Formula, Space group, Method, Refractive index at 589 nm (E ⊥ c), Refractive index for 589 nm light polarised parallel to the c-axis
NaSr2SbO, P4/mmm, r²SCAN+rVV10 shifted to the HSE06 gap, 2.87, 2.75